Computed values

r2SCAN run on rubidium lead oxide (Rb2Pb4O7) [P-1] finished: bulk modulus divided by modulus of rigidity = 2.11, longitudinal elastic wave velocity (vl) = 2.96 km/s, shear-wave speed cs = 1.59 km/s, average elastic wave velocity vm = 1.78 km/s, ΘD = 198 K, κ_min = 0.48 W/m·K
r2SCAN+U run on Ba3Cu2RuO9 [C2/m] finished: ρλ along the worst axis = 677 ×10⁻¹⁶ Ω m²